DFT results

SnCdSSe in R3m; PBEsol; unit cell volume (hexagonal axes, 12 atoms) 277.2 Å³
BaSn6 in Cmcm; PET-OMAD-S (machine-learned potential); unit cell volume (Z = 4) 925.6 Å³; volume per atom 33.06 Å³
tetradymite-type Sb2SeTe2 in R-3m; r2SCAN+D3(BJ); unit cell volume (hexagonal axes, Z = 3) 462.5 Å³
Cu2HgSnTeS3 in Cm; HSE06; unit cell volume (Z = 2) 377.9 Å³